First-principles data

| Compound | Space group | Method | Remark | Result |
|---|---|---|---|---|
| GeS2-II | - | DFT-PBEsol | - | volume of the unit cell (Z = 4) 280.3 Å³ |
| LuHf2Nb3In2 | P4/mmm | r2SCAN+rVV10 | - | unit cell volume 166.0 Å³; number of formula units Z 1 |
| AlGaIn2Se6 | P-6m2 | SevenNet-l3i5 (machine-learned potential) | - | unit cell volume 256.1 Å³; number of formula units Z 1 |
| Ni2SrN2 | I4_1/amd | DFT-r2SCAN | - | unit-cell volume 304.6 Å³; number of formula units Z 4 |
| ScI3 | Cmcm | r2SCAN+D3(BJ) | - | volume of the conventional unit cell (Z = 4) 599.3 Å³ |
| GeCSi6 | Pm | DFT-PBEsol | - | unit cell volume 278.8 Å³; number of atoms in the cell 16 |
| MnCaTl2Br6 | R-3 | r2SCAN+U+rVV10 | - | conventional cell volume (hexagonal axes) 940.2 Å³; number of atoms in the cell 30 |
| CuGeSiAs3 | Cc | DFT-HSE06 | - | cell volume 512.2 Å³; number of formula units Z 4; volume per atom 21.34 Å³ |
| Ga2Al4As5P | P3m1 | DFT-PBEsol | - | cell volume (Z = 1) 269.0 Å³ |
| InSeI | C2/m | rVV10 | doubtful: it relaxed to a cell whose proportions differ from the given one's by over 8% | cell volume 418.4 Å³; number of formula units Z 4 |
| Cd2PbSe3 | C2/c | DFT-HSE06 | - | volume of the unit cell 601.3 Å³; number of atoms in the cell 24 |
| MoTi3 | Immm | PET-MAD-S 1.6 (machine-learned potential) | - | volume of the unit cell (8 atoms) 134.7 Å³ |
| Mg4La2PtCu | Amm2 | PET-OMat-S (machine-learned potential) | - | cell volume 376.2 Å³; number of formula units Z 2 |
| WVKO6 | Cc | DFT-r2SCAN | - | conventional cell volume 528.8 Å³; number of formula units Z 4 |
| Al5Ru2Ba | C2/m | r2SCANh | - | unit cell volume (Z = 2) 335.4 Å³ |
| ZrCrCN | R3m | DFT-PBEsol | not the ground state | unit cell volume (hexagonal axes, 12 atoms) 124.6 Å³ |